crystal, symmetry, case, method, result
Fe₂ICl₆, "C2/c, No. 15", -, r²SCAN+U+rVV10, asymmetry parameter of the electric field gradient at Fe 1; EFG V_zz (I) 117 ×10²¹ V/m²; asymmetry parameter of the electric field gradient at I 0.35; I NQCC (absolute value) 1948 MHz; highest I NQR frequency 571 MHz
CsCl-type RuV, -, -, DFT-r2SCAN, density of states at the Fermi level 0.97 per eV per atom
CuSc₄C₂S, "P6̄m2, No. 187", -, DFT-r2SCAN, Sc 3d contribution to N(E_F) in states per eV per Sc atom 0.61; Cu 3d contribution to N(E_F) in states per eV per Cu atom 0.057; C 2p contribution to N(E_F) in states per eV per C atom 0.050; S 3p contribution to N(E_F) in states per eV per S atom 0.027
Y2Ni2Cu3, C2/m, -, DFT-r2SCAN, imaginary dielectric function ε_2 (interband only) at 0.5 eV 86; imaginary dielectric function ε_2 (interband only) at 0.75 eV 54; imaginary dielectric function ε_2 (interband only) at 1 eV 34; imaginary dielectric function ε_2 (interband only) at 1.25 eV 30; imaginary dielectric function ε_2 (interband only) at 1.5 eV 24; imaginary dielectric function ε_2 (interband only) at 2 eV 19
Hf₃GaN₂, "P6₃/mmc, No. 194", -, DFT-r2SCAN, "rms displacement of Ga along c at 298 K 0.058 Å; root mean square atomic displacement (Ga, ⊥ c, 298 K) 0.104 Å; rms displacement of Hf along c at 298 K 0.056 Å; root mean square atomic displacement (Hf, ⊥ c, 298 K) 0.053 Å; rms displacement of N along c at 298 K 0.063 Å; root mean square atomic displacement (N, ⊥ c, 298 K) 0.061 Å"
BaSrPd2As4, Amm2, -, DFT-r2SCAN, 400–700 nm absorption cross section per volume of a sphere in water in the small-particle limit 25 μm²/μm³; 700–1350 nm absorption cross section per volume of a sphere in water in the small-particle limit 7.0 μm²/μm³
NbSiAs, "P4/nmm, No. 129", "(100) slab, terminated by half a layer of NbSiAs, with NbSiAs beneath", DFT-r2SCAN, work function φ 4.64 eV
TiVAg, I4/mmm, -, DFT-r2SCAN, V NQCC (absolute value) 4.92 MHz; highest V NQR frequency 1.05 MHz; EFG V_zz (Ag) -3.16 ×10²¹ V/m²; asymmetry parameter of the electric field gradient at Ag 0.00